Computed values

NaLiTcF$_6$ in P-31c, #163 by r2SCAN → E$_f$ -2.81 eV/atom
SrCa$_5$Sb$_4$ in C2/m, #12 by r2SCAN+rVV10 → E$_f$ -1.15 eV/atom
MgCd2Ge3As6 in C2 by PBEsol → E$_f$ -0.05 eV/atom
K$_4$HgP$_2$ in R-3m, #166 by MS2 (remark: doubtful: it includes the strain energy of another functional's geometry) → E$_f$ -0.41 eV/atom
MgAg$_3$Ga$_3$ in R-3, #148 by r2SCAN → E$_f$ -0.03 eV/atom
Ba$_2$Au$_4$Zn$_3$Al in P-4m2, #115 by r2SCAN → E$_f$ -0.56 eV/atom
SrMn$_2$Cl$_6$ in P-31m, #162 by r2SCAN+U+rVV10 → E$_f$ -2.02 eV/atom
WCo$_2$Cu in I4/mmm, #139 by RPA@r2SCAN → E$_f$ 0.15 eV/atom
TaB$_4$ in P6$_3$/mmc, #194 by LDA → E$_f$ -0.25 eV/atom
Hf3TiZn12 in P4/mmm by r2SCAN → E$_f$ -0.22 eV/atom
Cs$_2$RbTaPo$_4$ in I-42m, #121 by r2SCAN+rVV10 → E$_f$ -0.72 eV/atom
triclinic Cu2InBTe3Se in P1, triclinic by r2SCAN → E$_f$ -0.15 eV/atom
LaCuRhGe$_2$ in I-4m2, #119 by PBEsol → E$_f$ -0.69 eV/atom
Ca$_2$YN$_2$ in P-3m1, #164 by r2SCAN → E$_f$ -1.31 eV/atom
V$_{14}$MoRh in P4/mmm, #123 by r2SCAN → E$_f$ -0.12 eV/atom
TaSi$_2$ in Cmcm, #63 by PBEsol → E$_f$ -0.36 eV/atom; vs measured: TaSi2 (P6222): formation enthalpy -27.9 kcal/mol (298 K)
alpha-AgGaO2 in R-3m by HSE06 → E$_f$ -1.32 eV/atom
K3Ga2Sb2 in Immm by r2SCAN+rVV10 → E$_f$ -0.49 eV/atom
CaMg$_2$NpO$_6$ in R3, #146 by r2SCAN → E$_f$ -3.08 eV/atom
TlCeO(PO$_4$) in C2/c, #15 by r2SCAN → E$_f$ -2.62 eV/atom
Ta3Nb4Co6 in R-3m by PBEsol → E$_f$ -0.24 eV/atom
BiGaTe$_3$ in Cmc2$_1$, #36 by LDA (remark: doubtful: it includes the strain energy of another functional's geometry) → E$_f$ -0.19 eV/atom
HfSn$_3$ in Cmmm, #65 by r2SCAN → E$_f$ -0.15 eV/atom
BaLu$_2$Hf$_4$S$_{12}$ in Cmcm, #63 by r2SCAN+rVV10 → E$_f$ -2.03 eV/atom
Ga$_5$Al$_3$P$_5$As$_3$ in P3m1, #156 by r2SCAN → E$_f$ -0.56 eV/atom
Ta$_3$SiN$_4$ in Pm-3m, #221 by r2SCAN → E$_f$ -0.53 eV/atom
Ti$_2$IrO$_6$ in P2$_1$/c, #14 by SCAN → E$_f$ -2.54 eV/atom
tetragonal CrMn2AuN in P4/mmm by r2SCAN (remark: doubtful) → E$_f$ -0.42 eV/atom
C$_6$H$_{13}$NO$_3$ in P-1, #2 by r2SCAN+rVV10 → E$_f$ -0.41 eV/atom
BaRhCu2 in R-3m by r2SCAN+SOC (remark: doubtful: it includes the strain energy of another functional's geometry) → E$_f$ -0.11 eV/atom
Ta4Ni3 in P6/mmm by r2SCAN → E$_f$ -0.21 eV/atom
K$_2$TiCl$_5$ in P4/mmm, #123 by PBEsol → E$_f$ -1.85 eV/atom